Calculated properties

Compound & Symmetry & System & Functional & Result \\
\hline
rhombohedral Sr$_{4}$HfO$_{6}$ & R$\bar{3}$c, #167 & interstitial carbon & the study of a defect (r2SCAN, against HSE06's band edges) & defect formation energy at mid-gap under the most favorable growth conditions 3.62 eV; ΔE$_{f}$ of the interstitial (E$_{F}$ at mid-gap, μ of the pure element) 3.62 eV \\
orthorhombic scandium sesquiselenide & Fddd, #70 & strontium on the scandium site & the study of a defect (r2SCAN, against HSE06's band edges) & defect formation energy at mid-gap under the most favorable growth conditions 1.01 eV; defect formation energy at mid-gap on the lowest-energy site under the most favorable growth conditions 1.01 eV \\
trigonal Sc$_{2}$In$_{4}$O$_{9}$ & P$\bar{3}$c1, #165 & interstitial sodium & the study of a defect (r2SCAN, against HSE06's band edges) & defect formation energy at mid-gap under the most favorable growth conditions 0.61 eV; interstitial incorporation energy of sodium from its elemental phase, with the Fermi level at the centre of the band gap -0.75 eV \\
hexagonal WMo$_{3}$Se$_{8}$ & P$\bar{6}$m2, #187 & antimony on the selenium site & the study of a defect (r2SCAN+rVV10, against HSE06's band edges) & defect formation energy at mid-gap under the most favorable growth conditions 0.70 eV \\
Bi2S3 & Pnma & interstitial S & the study of a defect (r2SCAN+rVV10, against HSE06's band edges) & defect formation energy at mid-gap under the most favorable growth conditions 0.99 eV; ΔE$_{f}$ of the interstitial (E$_{F}$ at mid-gap, μ of the pure element) 0.99 eV \\
rhombohedral cadmium carbodiimide & R$\bar{3}$m, #166 & interstitial chlorine & the study of a defect (r2SCAN, against HSE06's band edges, with one trapped carrier's self-interaction removed) & defect formation energy at mid-gap under the most favorable growth conditions 3.61 eV; interstitial incorporation energy of chlorine from its elemental phase, with the Fermi level at the centre of the band gap 1.54 eV \\
Ag3SbSe2S2 & C2 & interstitial Mg & the study of a defect (r2SCAN+rVV10, against HSE06's band edges) & defect formation energy at mid-gap under the most favorable growth conditions 1.57 eV; ΔE$_{f}$ of the interstitial (E$_{F}$ at mid-gap, μ of the pure element) -1.72 eV \\
LiBeSb & P63mc & interstitial H & the study of a defect (r2SCAN, against HSE06's band edges) & defect formation energy at mid-gap under the most favorable growth conditions 1.69 eV \\
monoclinic Cu$_{2}$Al$_{2}$Se$_{3}$S & C2, #5 & vanadium on the aluminum site & the study of a defect (r2SCAN, against HSE06's band edges) & defect formation energy at mid-gap under the most favorable growth conditions 0.65 eV \\